Sc₂Mg₂Hf in R-3m, #166 by DFT-r2SCAN -> volume of the unit cell (hexagonal axes, 15 atoms) 353.1 Å³, volume per atom 23.54 Å³
(NH₄)₂B₁₂H₁₂ in Fm-3, #202 by r2SCAN+rVV10 -> volume of the unit cell (136 atoms) 1240 Å³, volume per atom 9.120 Å³
CsRb₂Br₃ in P-3m1, #164 by DFT-HSE06 -> volume of the unit cell (6 atoms) 267.9 Å³, volume per atom 44.65 Å³
P3N3Br6 in R3m by r2SCAN+D4 -> volume of the unit cell (hexagonal axes, Z = 3) 1066 Å³, volume per atom 29.62 Å³
BaTl₂As₂ in R-3m, #166 by PET-OMat-S (machine-learned potential) -> volume of the unit cell (hexagonal axes, Z = 3) 501.2 Å³, volume per atom 33.41 Å³
MoAl₅ in R32, #155 by MACE-MPA-0 (machine-learned potential) -> volume of the unit cell (hexagonal axes, 18 atoms) 272.6 Å³, volume per atom 15.14 Å³
Fe2Cl3 in Cm by r2SCAN+U+rVV10 -> volume of the unit cell (Z = 2) 213.2 Å³
Cd4Hg3S6Se in R3m by HISS+SOC -> volume of the unit cell (hexagonal axes, Z = 3) 1073 Å³